Calculated properties

Formula, Symmetry, Theory, Result
RbHgBrF2, P21/m, r2SCAN+rVV10, EFG tensor eigenvalue V_zz for Rb 4.13 ×10²¹ V/m²; asymmetry parameter η of the Rb EFG tensor 0.26; abs(C_Q) for Rb 13.3 MHz; max. NQR freq. (Rb) 6.74 MHz; EFG tensor eigenvalue V_zz for Br 39.2 ×10²¹ V/m²; asymmetry parameter η of the Br EFG tensor 0.02
Sn2La6SbTe3, No. 12, r2SCAN+rVV10, EFG tensor eigenvalue V_zz for Sn 1.45 ×10²¹ V/m²; asymmetry parameter η of the Sn EFG tensor 0.03; EFG tensor eigenvalue V_zz for Sb 2.29 ×10²¹ V/m²; asymmetry parameter η of the Sb EFG tensor 0.66; abs(C_Q) for Sb 30.1 MHz; max. NQR freq. (Sb) 8.42 MHz
Au3Ir2Zr3, No. 189, DFT-r2SCAN, EFG tensor eigenvalue V_zz for Zr 8.72 ×10²¹ V/m²; asymmetry parameter η of the Zr EFG tensor 0.24; abs(C_Q) for Zr 37.1 MHz; max. NQR freq. (Zr) 11.0 MHz
AlTi3C, No. 63, DFT-r2SCAN, EFG tensor eigenvalue V_zz for Al 3.01 ×10²¹ V/m²; asymmetry parameter η of the Al EFG tensor 0.62; abs(C_Q) for Al 10.7 MHz; max. NQR freq. (Al) 3.01 MHz; EFG tensor eigenvalue V_zz for C 0.46 ×10²¹ V/m²; asymmetry parameter η of the C EFG tensor 0.55
ZnBaNa2Sb2, No. 26, r2SCAN+rVV10, EFG tensor eigenvalue V_zz for Ba 5.87 ×10²¹ V/m²; asymmetry parameter η of the Ba EFG tensor 0.58; abs(C_Q) for Ba 33.5 MHz; max. NQR freq. (Ba) 17.7 MHz; EFG tensor eigenvalue V_zz for Zn 3.08 ×10²¹ V/m²; asymmetry parameter η of the Zn EFG tensor 0.92
CrCaGe3, No. 194, DFT-r2SCAN, EFG tensor eigenvalue V_zz for Ca 0.49 ×10²¹ V/m²; asymmetry parameter η of the Ca EFG tensor 0.00; abs(C_Q) for Ca 0.487 MHz; max. NQR freq. (Ca) 0.104 MHz; EFG tensor eigenvalue V_zz for Cr -0.28 ×10²¹ V/m²; asymmetry parameter η of the Cr EFG tensor 0.00
InNi2Zr2, No. 136, DFT-r2SCAN, EFG tensor eigenvalue V_zz for Ni 4.41 ×10²¹ V/m²; asymmetry parameter η of the Ni EFG tensor 0.73; abs(C_Q) for Ni 17.3 MHz; max. NQR freq. (Ni) 9.36 MHz; EFG tensor eigenvalue V_zz for In 11.3 ×10²¹ V/m²; asymmetry parameter η of the In EFG tensor 0.00
CaPd5In2, I4/mmm, DFT-r2SCAN, EFG tensor eigenvalue V_zz for Ca -0.23 ×10²¹ V/m²; asymmetry parameter η of the Ca EFG tensor 0.00; abs(C_Q) for Ca 0.224 MHz; max. NQR freq. (Ca) 0.048 MHz; EFG tensor eigenvalue V_zz for In -5.74 ×10²¹ V/m²; asymmetry parameter η of the In EFG tensor 0.00